DFT results

ZnNi₂Si₂ (P3̄m1, no. 164) was studied in r2SCAN, where its unit-cell volume equals 62.30 Å³ and its number of atoms in the cell equals 5.